* Co7Ge2Si16 [R-3m]: r²SCAN volume of the conventional unit cell (hexagonal axes) 1024 Å³, number of atoms in the cell 75, volume per atom 13.65 Å³